Compound  Space group  Functional  Crystal density [g/cm³]  Signed distance to the hull of all other phases (positive above) [meV per atom]  Cohesive energy [eV atom⁻¹]  lab value
triclinic CaC2  P-1, triclinic  DFT (r2SCAN)  2.44  91  5.91  CaC2 (tetragonal, I4/mmm): density = 2.21 g/cm³